Calculated properties

crystal; symmetry; case; functional; result
Li6FeCl8; Fm-3m; Br-for-Cl substitution (6-fold site), doped with 12.5% bromine; PBEsol+DMFT; "maximum PM-phase persistent d-shell moment 3.870 μB; largest instantaneous d-shell magnetic moment 3.887 μB"
SrCa2Cu3O6; C2/m; -; PBEsol+DMFT; "maximum PM-phase persistent d-shell moment 0.251 μB; largest instantaneous d-shell magnetic moment 0.897 μB; quasiparticle mass renormalization 1.478"
full-Heusler TiCo2Ge; -; +2% biaxial (110) strain at constant perpendicular cell length; PBEsol+DMFT; "maximum PM-phase persistent d-shell moment 0.539 μB; largest instantaneous d-shell magnetic moment 1.576 μB; quasiparticle mass renormalization 2.001"
heazlewoodite (nickel subsulfide); -; -; PBEsol+DMFT; "maximum PM-phase persistent d-shell moment 0.085 μB; largest instantaneous d-shell magnetic moment 1.035 μB; quasiparticle mass renormalization 1.492"